First-principles data

C12H9Cl2N3O4 in P-1 was studied in r2SCAN+rVV10, where its first-neighbor distance r(H–N) equals 1.02 angstrom, its first-neighbor distance r(C–H) equals 1.08 angstrom, its first-neighbor distance r(H–O) equals 1.08 angstrom, its first-neighbor distance r(C–O) equals 1.23 angstrom, its first-neighbor distance r(C–N) equals 1.32 angstrom and its nearest-neighbour spacing d(C–C) equals 1.37 angstrom.

Within r2SCAN, In2Sn4Bi in Cmmm is found to have a nearest-neighbour spacing d(In–In) of 3.10 angstrom, a first-neighbor distance r(In–Sn) of 3.21 angstrom, a nearest-neighbour spacing d(Sn–Sn) of 3.29 angstrom and a first-neighbor distance r(Sn–Bi) of 3.41 angstrom.

RbNpP2O8 in C2/m was studied in r2SCAN+U, where its first-neighbor distance r(P–O) equals 1.48 angstrom, its first-neighbor distance r(Np–O) equals 2.08 angstrom and its first-neighbor distance r(Rb–O) equals 3.00 angstrom.

Within r2SCAN+rVV10, Ca2K2CsCl7 in I4/mmm is found to have a first-neighbor distance r(Ca–Cl) of 2.64 angstrom, a first-neighbor distance r(K–Cl) of 3.01 angstrom and a first-neighbor distance r(Cs–Cl) of 3.76 angstrom.

Within r2SCAN, Cu3GeSe3S in Cm is found to have a first-neighbor distance r(Cu–S) of 2.25 angstrom, a first-neighbor distance r(Ge–S) of 2.29 angstrom and a first-neighbor distance r(Cu–Se) of 2.38 angstrom.

Cs2AgHgCl5 in Cmc21 was studied in r2SCAN+rVV10, where its first-neighbor distance r(Ag–Cl) equals 2.47 angstrom, its first-neighbor distance r(Hg–Cl) equals 2.50 angstrom and its first-neighbor distance r(Cs–Cl) equals 3.35 angstrom.

Fe4ScYB4 in P4/mmm was studied in r2SCAN, where its nearest-neighbour spacing d(B–B) equals 1.84 angstrom, its first-neighbor distance r(Fe–B) equals 2.09 angstrom, its first-neighbor distance r(Sc–B) equals 2.59 angstrom and its first-neighbor distance r(Y–B) equals 2.75 angstrom.

Within r2SCAN, Ba3FeIr2O9 in P63/mmc is found to have a first-neighbor distance r(Ir–O) of 1.97 angstrom, a first-neighbor distance r(Fe–O) of 2.02 angstrom and a first-neighbor distance r(Ba–O) of 2.87 angstrom.

cuprous bromide-IV was studied in r2SCAN+rVV10, where its first-neighbor distance r(Cu–Br) equals 2.49 angstrom.

TiVP3O12 in R3c was studied in r2SCAN, where its first-neighbor distance r(P–O) equals 1.51 angstrom, its first-neighbor distance r(V–O) equals 1.81 angstrom and its first-neighbor distance r(Ti–O) equals 1.91 angstrom.

Zn6BaGe2 in P4/mmm was studied in r2SCAN, where its first-neighbor distance r(Zn–Ge) equals 2.55 angstrom, its nearest-neighbour spacing d(Zn–Zn) equals 2.69 angstrom and its first-neighbor distance r(Ba–Ge) equals 3.37 angstrom.

Sr4GeTe5 in I4 was studied in r2SCAN+rVV10, where its first-neighbor distance r(Ge–Te) equals 2.76 angstrom and its first-neighbor distance r(Sr–Te) equals 3.28 angstrom.

Cu3Te8 in R-3 was studied in r2SCAN+rVV10, where its first-neighbor distance r(Cu–Te) equals 2.63 angstrom and its nearest-neighbour spacing d(Te–Te) equals 2.73 angstrom.

Cu2TlRb2Cl6 in P-1 was studied in r2SCAN+U+rVV10, where its first-neighbor distance r(Cu–Cl) equals 2.25 angstrom, its first-neighbor distance r(Tl–Cl) equals 2.73 angstrom and its first-neighbor distance r(Rb–Cl) equals 3.21 angstrom.

TiULaO6 in P-31c was studied in r2SCAN+U, where its first-neighbor distance r(Ti–O) equals 1.98 angstrom, its first-neighbor distance r(U–O) equals 2.15 angstrom and its first-neighbor distance r(La–O) equals 2.47 angstrom.

Within r2SCAN, TiPd5In2 in I4/mmm is found to have a nearest-neighbour spacing d(Pd–Pd) of 2.75 angstrom, a first-neighbor distance r(Ti–Pd) of 2.75 angstrom and a first-neighbor distance r(Pd–In) of 2.79 angstrom.